Simulation summary

Calculations on WTiTaSi$_6$ (Fmm2, orthorhombic) with rSCAN yield a cell volume of 503.2 Å³ and a number of formula units Z of 4.
With r2SCAN, we obtain for palladium (Fm-3m, cubic) a cell volume of 59.84 Å³ and a number of atoms in the cell of 4.
With r2SCAN, we obtain for WThB$_4$ (Cmmm, orthorhombic) a cell volume of 272.8 Å³ and a number of atoms in the cell of 24.
Calculations on InMgSr$_4$Ba$_2$ (P4mm, tetragonal) with r2SCAN yield a cell volume of 384.8 Å³ and a number of atoms in the cell of 8.
Calculations on Cu$_2$Sb$_2$S$_5$ (C2/m, monoclinic) with r²SCAN+D3(BJ) yield a cell volume of 387.0 Å³, a number of atoms in the cell of 18 and a volume per atom of 21.50 Å³.
Calculations on AuK$_5$O$_2$Se (P4/mmm, tetragonal) with HSE06 yield a cell volume (9 atoms) of 257.2 Å³.
With r2SCAN, we obtain for Zn$_2$Ag$_2$Sr$_3$As$_4$ (P-3m1, trigonal) a cell volume (11 atoms) of 264.8 Å³.
With HSE06, we obtain for Ti$_3$Ce$_2$Rb$_2$O$_{10}$ (Cmce, orthorhombic) a cell volume (Z = 4) of 925.5 Å³ and a volume per atom of 13.61 Å³.
Calculations on Mg2SeTe (R3m) with r²SCAN+SOC yield a cell volume (hexagonal axes) of 358.6 Å³ and a number of atoms in the cell of 12.
With vdW-DF-cx, we obtain for H-phase Ti$_2$CS a cell volume (Z = 2) of 97.60 Å³.
Calculations on YSc$_5$N$_6$ (C2/m, monoclinic) with PET-OMat-S (machine-learned potential) yield a cell volume (24 atoms) of 289.7 Å³.
With r²SCAN+U, we obtain for Cr$_3$CaO$_4$ (Pm-3n, cubic) a cell volume of 182.7 Å³ and a number of atoms in the cell of 16.
With SevenNet-0 (machine-learned potential), we obtain for scandium niobate (Cmmm, orthorhombic) a cell volume (Z = 2) of 148.1 Å³.
With r2SCAN, we obtain for La6IrIn2 (P-62m) a cell volume (9 atoms) of 284.7 Å³.
Calculations on titanite-type CaGe2O5 (C2/c) with SevenNet-0 (machine-learned potential) yield a cell volume of 379.4 Å³ and a number of atoms in the cell of 32.
Calculations on Tm2LaCo4Si4 (Immm) with PBE yield a cell volume (22 atoms) of 367.6 Å³.
With r²SCAN+rVV10, we obtain for AuCs$_5$Br$_4$ (I4/mmm, tetragonal) a cell volume (Z = 2) of 935.8 Å³.
With WC, we obtain for Ca2MgNBi (P4/mmm) a cell volume (5 atoms) of 104.6 Å³.
Calculations on TaNbRhCu (Pmmm) with r2SCAN yield a cell volume (4 atoms) of 60.60 Å³.
Calculations on RbCeMgBr6 (P-31c) with r²SCAN+U yield a cell volume (Z = 2) of 691.0 Å³.
Calculations on CeFrTe$_2$ (R-3m, rhombohedral) with r²SCAN+rVV10 yield a cell volume (hexagonal axes) of 516.7 Å³ and a number of formula units Z of 3.
With r2SCAN, we obtain for Ir$_2$Ge$_5$ (C2/c, monoclinic) a cell volume (28 atoms) of 473.2 Å³.
Calculations on GeNb3C3Sn (Pm) with PBE yield a cell volume of 140.5 Å³, a number of formula units Z of 1 and a volume per atom of 17.56 Å³.
With r²SCAN+rVV10, we obtain for PbSb$_2$S$_4$ (R-3m, rhombohedral) a cell volume (hexagonal axes) of 520.9 Å³ and a number of atoms in the cell of 21.
Calculations on ordered SrAgP$_{0.5}$Sb$_{0.5}$ (P-6m2, hexagonal) with PBEsol yield a cell volume of 150.6 Å³ and a number of atoms in the cell of 6.
With PBEsol, we obtain for NbP (F-43m) a cell volume (Z = 4) of 168.7 Å³.
Calculations on Nb4CoIr3 (I4/mmm) with HSE12s yield a cell volume (Z = 2) of 243.6 Å³.
With TM, we obtain for wurtzite aluminum nitride a cell volume (Z = 2) of 41.57 Å³.
Calculations on TiGeSi (F222) with PET-OMat-S (machine-learned potential) yield a cell volume of 363.9 Å³ and a number of formula units Z of 8.
Calculations on Mo2PtNi (I4/mmm) with r2SCAN yield a cell volume of 112.8 Å³, a number of atoms in the cell of 8 and a volume per atom of 14.10 Å³.
With r2SCAN, we obtain for CuNa$_4$KO$_2$Se (P4/mmm, tetragonal) a cell volume of 186.2 Å³ and a number of atoms in the cell of 9.
With r²SCAN+rVV10, we obtain for Be$_4$As$_2$S (I-4m2, tetragonal) a cell volume (14 atoms) of 203.4 Å³ and a volume per atom of 14.53 Å³.